1. Pt8Al2Ge (C2/m): r²SCAN unit cell volume (Z = 2) 339.0 Å³
2. InScAl3N5 (R3m): r²SCAN+D3(BJ)+SOC unit cell volume (hexagonal axes) 362.5 Å³, number of formula units Z 3
3. BaSb2O4 (Pccn): r²SCAN+rVV10 cell volume V (28 atoms) 491.1 Å³
4. Ca4Pd3 (C2/c): r²SCAN unit cell volume 714.0 Å³, number of atoms in the cell 28
5. HP-bismuth oxide (P31c): HSE unit cell volume (Z = 4) 326.6 Å³, volume per atom 16.33 Å³
6. GaAl3As4 (Pmm2): r²SCAN unit cell volume 182.9 Å³, number of formula units Z 1
7. Li4AsI (I4/mmm): PET-OMAD-S (machine-learned potential) conventional cell volume 263.0 Å³, number of atoms in the cell 12
8. TaCu (Pm-3m): LAK volume of the conventional unit cell 31.07 Å³, number of atoms in the cell 2
9. Gd2Pt2Ge (Fdd2): PBE+U conventional cell volume 857.2 Å³, number of formula units Z 8
10. cadmium sulfide (CdS) (P3_221): HSE06+D3(BJ) (remark: doubtful) unit cell volume (6 atoms) 116.8 Å³
11. SnCSi2Te8 (P3m1): GGA-PBEsol volume of the conventional unit cell (12 atoms) 634.0 Å³
12. LiCuIn2Te3Se (Cm): r²SCAN unit cell volume (16 atoms) 479.1 Å³
13. tetragonal Pt3Al (P4/mbm): EAM (force field) (remark: doubtful) unit cell volume 240.2 Å³, number of formula units Z 4, volume per atom 15.01 Å³
14. Au2CdSiS3Te (Cm): GGA-PBEsol (remark: doubtful: it relaxed to a cell whose proportions differ from the given one's by over 8%) unit-cell volume 363.9 Å³, number of formula units Z 2
15. In4AlGaP4Sb2 (P1): MACE-MPA-0 (machine-learned potential) volume of the conventional unit cell (12 atoms) 325.9 Å³
16. In3AlP2Sb2 (Pm): HSE12s cell volume V 226.2 Å³, number of formula units Z 1, volume per atom 28.28 Å³
17. Ge2Te (P6_3/mmc): r²SCAN+rVV10 unit cell volume (Z = 2) 137.0 Å³
18. cubic antiperovskite Na3OCl: GGA-PBE volume of the conventional unit cell 95.02 Å³, number of atoms in the cell 5, volume per atom 19.00 Å³
19. B6O3N4 (Fdd2): r²SCAN unit cell volume 1015 Å³, number of formula units Z 8
20. RuW3Ni2Cu2Al8 (Fmmm): BEEF-vdW unit cell volume 896.7 Å³, number of atoms in the cell 64
21. Ta2NbN3 (Amm2): r²SCAN conventional cell volume (Z = 2) 129.6 Å³
22. zinc-blende aluminum phosphide (F-43m): MACE-MPA-0 (machine-learned potential) cell volume 165.4 Å³, number of formula units Z 4
23. TaNb2C3 (Immm): GGA-PBEsol unit-cell volume 131.6 Å³, number of atoms in the cell 12, volume per atom 10.97 Å³
24. Mg6Nb5O17(PO4) (P1): r²SCANh cell volume (33 atoms) 408.9 Å³
25. calcium dichromate (CaCr2O7) (P2_1): r²SCAN unit cell volume 379.2 Å³, number of formula units Z 2, volume per atom 18.96 Å³
26. C6H8FNTe2 (P4_1): r²SCAN+D3(BJ)-ATM volume of the unit cell (Z = 4) 841.4 Å³
27. TbFe2B2 (I4/mmm): GGA-PBEsol conventional cell volume (10 atoms) 115.9 Å³
28. K2PbGeBr6 (R3): GGA-PBEsol unit cell volume (hexagonal axes) 1033 Å³, number of formula units Z 3
29. elpasolite Cs2LiLuCl6: HSE unit cell volume 1156 Å³, number of formula units Z 4
30. Ba2IrHO3 (Immm): r²SCAN cell volume V (Z = 2) 208.0 Å³
31. Sc2GeSnO7 (Cm): rigid-ion Morse (force field) (remark: doubtful: it relaxed to a cell whose proportions differ from the given one's by over 8%) conventional cell volume 306.1 Å³, number of formula units Z 2, volume per atom 13.91 Å³
32. Ag2In2TeS3 (C2): r²SCAN+rVV10 cell volume V 419.7 Å³, number of atoms in the cell 16